Q: What does DFT (PBEsol) give for a neutral missing Cr atom in Cs₂NaCrF₆ (space group Fm-3m) (40-atom cell, μi = μi(pure element))?
A: The formation energy E_f is 8.75 eV.

Task: estimate the r2SCAN shifted to the HSE06 gap result for Li₂AgCuS₂ (space group Ibam).
Answer: long-wavelength refractive index 2.27, electronic contribution to the dielectric constant 5.17, 589 nm refractive index 2.38, long-wavelength Δn 0.014, double refraction for 589 nm light 0.019 and Abbe number 16

Task: estimate the r2SCAN+rVV10 result for RbSO₂Br (space group Pmmn).
Answer: K/G 2.82, longitudinal speed of sound 2.67 km s⁻¹, S-wave velocity VS 1.31 km s⁻¹, average sound velocity 1.47 km s⁻¹, characteristic Debye temperature Θ 153 K and minimum lattice thermal conductivity 0.36 W m⁻¹ K⁻¹

Task: estimate the r2SCAN+U result for CaCrF₅ (space group C2/c).
Answer: energy above the ground-state hull 7 meV atom⁻¹ and density ρ 3.14 g/cm³

Q: What does r2SCAN meta-GGA give for NbVPd₄ (space group Pmmm)?
A: The elastic modulus c11 is 293 GPa, the elastic modulus c12 is 160 GPa, the elastic modulus c13 is 93.1 GPa, the elastic modulus c22 is 264 GPa, the elastic modulus c23 is 174 GPa and the elastic modulus c33 is 322 GPa.

Task: estimate the DFT (PBEsol) result for LuInO₂F₂ (space group Pc).
Answer: bulk modulus 135 GPa

Q: What does r2SCAN meta-GGA give for LuZnSn₂ (space group P4/nmm)?
A: The Eliashberg coupling constant λ is 0.66, the share of the total EPC constant due to the three lowest-frequency phonon branches is 45 %, the Tc is 1.4 K, the Tc^aniso is 1.4 K, the McMillan Tc is 1.7 K and the superconducting transition temperature from the Allen–Dynes formula is 1.8 K.

Q: What does r2SCAN meta-GGA give for RbCu₂Ga₃O₆ (space group R-3m)?
A: The density ρ is 6.16 g/cm³, the energy relative to competing phases is 92 meV atom⁻¹ and the atomization energy per atom is 4.43 eV/atom.

Task: estimate the HSE06+BSE result for MoO3 (space group P63) (+2.4% biaxial strain in the (10-10) plane).
Answer: EB of the lowest-lying direct exciton 0.692 eV, EX (lowest bright state) 3.344 eV and BSE refractive index at 589 nm 2.556
When unstrained MoO3 (Pnma) is measured, the refractive index is 2.3.

Q: What does r2SCAN+rVV10 give for graphite (carbon) (space group P6₃/mmc) (at 300 kelvin)?
A: The median phonon group velocity (heat-carrying modes, κ_max direction) is 7.8 km s⁻¹ and the median relaxation time of heat-carrying phonons along the highest-κ direction is 10 ps.

Task: estimate the r2SCAN+U result for Zn₄MnO₅ (space group P3m1).
Answer: elastic modulus c11 194 GPa, elastic modulus c12 117 GPa, elastic modulus c13 110 GPa, elastic modulus c33 216 GPa, elastic modulus c44 32.4 GPa and elastic modulus c14 -0.9 GPa

Q: What does r2SCAN meta-GGA give for the (10-1) surface of titanite-type CaSi2O5 (space group C2/c) (ending in half a plane of SiO2 over O, from the bulk band edges)?
A: The surface IP is 7.02 eV.